Crystal	Symmetry	Theory	Result
CCrGeTi	P-3m1, No. 164	r2SCAN	average Bader charge of Ti 1.53 e; average Bader charge of Cr 1.12 e; average Bader charge of Ge -0.84 e; average Bader charge of C -1.81 e
sodium cerium oxide (Na5CeO5)	C2/m, No. 12	r2SCAN	average Bader charge of Na 0.85 e; average Bader charge of Ce 2.27 e; average Bader charge of O -1.31 e
intermetallic MgRh5Zn6	Immm, No. 71	r2SCAN	average Bader charge of Mg 1.60 e; average Bader charge of Rh -0.66 e; average Bader charge of Zn 0.28 e
silver lead fluoride (Ag2PbF6)	P-1, No. 2	r2SCAN+rVV10	average Bader charge of Ag 1.24 e; average Bader charge of Pb 1.66 e; average Bader charge of F -0.69 e
iron zirconium bromide (FeZr6Br14)	Cmce, No. 64	r2SCAN+rVV10	average Bader charge of Fe -2.27 e; average Bader charge of Zr 1.85 e; average Bader charge of Br -0.63 e
ClFOPb2	Cmme, No. 67	r2SCAN	average Bader charge of Pb 1.40 e; average Bader charge of O -1.24 e; average Bader charge of Cl -0.77 e; average Bader charge of F -0.80 e
intermetallic IrPd2Zn3Ga3	P-62m, No. 189	r2SCAN	average Bader charge of Ir -1.24 e; average Bader charge of Pd -0.74 e; average Bader charge of Zn 0.41 e; average Bader charge of Ga 0.50 e
gallium chromium selenide (GaCr2Se4)	Fd-3m, No. 227	r2SCAN	average Bader charge of Ga 0.99 e; average Bader charge of Cr 1.22 e; average Bader charge of Se -0.86 e